## Y₅CoGe₃ (P6₃/mcm)
r²SCAN results
volume: 23.4 Å³ per atom

## antifluorite Mg2Ge (Fm-3m)
LDA results
volume: 20.7 Å³ per atom

## La₃PtIn₅ (P-62m)
r²SCAN results
net magnetic moment: 0.00 μB per atom

## Pb₅V₂O₁₀ (P1)
PBE results
net magnetic moment: 0.00 μB per atom

## D03 triiron aluminide
r²SCAN results
net magnetic moment: 1.86 μB per atom
expt.: saturation moment per atom = 1.3 μB

## SrGaGeH (P3m1)
PBE results
density: 4.88 g/cm³
energy above competing phases: -36 meV/atom
cohesive energy: 3.04 eV/atom

## cooperite (platinum(II) sulfide)
GW (G₀W₀@PBEsol) results
calculated band gap: 1.20 eV
expt.: band gap = 0.64 eV (tetragonal, B17, polycrystal, thermal gap, p-type)

## W₄MoS₁₀ (Cm), 2D form, 2-layer-thick film
MACE-MPA-0+D3(BJ) (machine-learned potential) results
cleavage energy: 0.50 J/m²

## LiLa₂O₂(PO₄) (C2)
r²SCAN+rVV10 results
density: 5.14 g/cm³
energy above competing phases: 42 meV/atom
cohesive energy: 6.32 eV/atom

## wurtzite aluminum nitride (P6₃mc), +2% strain applied along the [11-20] axis
r²SCAN results
calculated smallest direct gap: 4.775 eV
expt.: unstrained AlN (P63mc): band gap = 6.02 eV (298 K, direct)

## TiVF₈ (P4/mmm)
r²SCAN+U results
density: 3.38 g/cm³

## K₅Ba₂MnSi₂ (Amm2)
r²SCAN results
density: 1.87 g/cm³
energy above competing phases: 27 meV/atom
cohesive energy: 2.29 eV/atom
states at Fermi level: 0.48 per eV per atom

## ZrCu (P4/nmm)
EAM (force field) results
volume: 16.5 Å³ per atom

## AuGa2Al3 (P4/nmm), no spin
r²SCAN results
density: 6.50 g/cm³
cohesive energy: 3.47 eV/atom
states at Fermi level: 0.318 per eV per atom

## Rb₂Ba₂Sr₂W₂O₁₁ (P1)
PBEsol results
calculated band gap: 3.09 eV

## zirconium silicate (I4₁/amd)
r²SCAN results
strongest infrared line between 770 and 1250 cm⁻¹: 868 cm⁻¹
share of the strongest infrared line between 770 and 1250 cm⁻¹ in the strength of all: 40 %
strength of the strongest infrared line between 770 and 1250 cm⁻¹: 2536 km/mol per formula unit
strength per volume of all the infrared lines between 770 and 1250 cm⁻¹: 54.74 km/mol per Å³